Computed values

crystal; space group; case; functional; net magnetic moment [μB/atom]
tetragonal CeCuOS; P4/nmm, #129; (1 0 0) slab, t_film = 3.8 Å; DFT (PBEsol); 0.25